DFT results

[r2SCAN] Zr5Al3N (space group P63/mcm), interstitial C: E_b of one added C atom = 0.22 eV, ΔV on adding one C atom = 3.8 Å^3, change in the cell's net magnetic moment due to a single carbon interstitial = 0.00 μ_B
[r2SCAN] niobium germanide Nb₁₀Ge₇ (space group P-31m, trigonal), interstitial carbon: E_b of one added C atom = 0.01 eV, ΔV on adding one C atom = 2.5 Å^3, change in the cell's net magnetic moment due to a single carbon interstitial = 0.00 μ_B
[r2SCAN] tungsten nitride W₅N₆ (space group P6₃/mcm, hexagonal), interstitial carbon (remark: with one N atom pushed out of its site): E_b of one added C atom = -2.71 eV, ΔV on adding one C atom = 10.0 Å^3